formula, symmetry, case, functional, calculated optical band gap energy [eV]
orthorhombic LaInO3, Pnma, on the r2SCAN structure, "G0W0 and the Bethe-Salpeter equation, for the lowest exciton, which may be dark or indirect", 4.44